First-principles data

1. AlCdSSb (Pmn21, orthorhombic): r2SCAN volume of the conventional unit cell 217.3 Å³, number of atoms in the cell 8
2. CsSnO2F (P4/mmm): r2SCAN unit cell volume (Z = 1) 76.70 Å³, volume per atom 15.34 Å³
3. CuRh4Sc3 (R-3m, rhombohedral): r2SCAN conventional cell volume (hexagonal axes) 370.3 Å³, number of formula units Z 3, volume per atom 15.43 Å³
4. Ba2CuPt (P63/mmc, hexagonal): PBEsol unit cell volume 279.0 Å³, number of formula units Z 2
5. gadolinium zirconate pyrochlore: r2SCAN cell volume V 1182 Å³, number of formula units Z 8, volume per atom 13.43 Å³
6. Ni2ScSi4Y (Pmma, orthorhombic): r2SCAN unit-cell volume 247.2 Å³, number of atoms in the cell 16
7. CdHg3S4 (P-43m): PBEsol cell volume 202.8 Å³, number of formula units Z 1
8. vanadium disilicide (I4/mmm, tetragonal): r2SCAN unit cell volume 75.36 Å³, number of atoms in the cell 6, volume per atom 12.56 Å³
9. In3PSeTe3Zn (P1, triclinic): PET-MAD-S 1.6 (machine-learned potential) volume of the unit cell 276.7 Å³, number of formula units Z 1
10. Sb2SiTi5 (I4/mcm, tetragonal): r2SCAN unit cell volume (Z = 4) 552.6 Å³
11. ordered Hg0.5Zn0.5Te (I-42d, tetragonal): r2SCAN cell volume V (16 atoms) 508.1 Å³
12. Zr4CrN5 (R-3m): PBEsol unit-cell volume (hexagonal axes) 332.1 Å³, number of atoms in the cell 30, volume per atom 11.07 Å³